Calculated properties

With DFT (PBEsol), we obtain for Al2NP in P3m1 a conventional cell volume of 59.76 Å³ and a number of formula units Z of 1. With MACE-MPA-0 (machine-learned potential), we obtain for SrSn2Te3 in Immm a conventional cell volume (Z = 2) of 419.1 Å³.